Calculated properties

NpCuSe₂ (space group P2₁/c) was studied in r2SCAN, where its C11 equals 84.7 GPa, its C12 equals 46.2 GPa, its C13 equals 43.7 GPa, its C22 equals 134 GPa, its C23 equals 45.1 GPa and its C33 equals 118 GPa.
Within r2SCAN, GaZnAuNb (space group Pmmm) is found to have a C44 of 76.7 GPa, a C55 of 71.0 GPa and a C66 of 89.6 GPa.
In₅S₅Br (space group Pmn2₁) was studied in r2SCAN, where its C44 equals 17.2 GPa, its C55 equals 26.8 GPa and its C66 equals 19.4 GPa.
PdRh₃Mg₄ (space group I4/mmm) was studied in r2SCAN, where its C11 equals 214 GPa, its C12 equals 62.4 GPa, its C13 equals 90.7 GPa, its C33 equals 187 GPa, its C44 equals 75.1 GPa and its C66 equals 46.1 GPa.